DFT results

## LiBa3RuNb4O15 (Pmc2_1)
PBEsol+DMFT at 600 K results
magnetic-ion contribution to the states at the poorer edge of the DMFT gap (0 if there is no gap or a wide band sets it): 0.00 %

## TiPdGe (Pnma)
r2SCAN+DMFT at 600 K with a fixed double counting results
magnetic-ion contribution to the states at the poorer edge of the DMFT gap (0 if there is no gap or a wide band sets it): 0.00 %

## ScFeC (P42/mmc), double counting: fixed, bands: pbesol, kelvin: 600
PBEsol+DMFT at 600 K with a fixed double counting results
magnetic-ion contribution to the states at the poorer edge of the DMFT gap (0 if there is no gap or a wide band sets it): 0.00 %

## La2Mn3Cu9As7 (P-6)
PBEsol+DMFT at 600 K with a fixed double counting results
magnetic-ion contribution to the states at the poorer edge of the DMFT gap (0 if there is no gap or a wide band sets it): 0.00 %
average long-lived magnetic moment of the Mn atoms from DMFT: 3.82 μB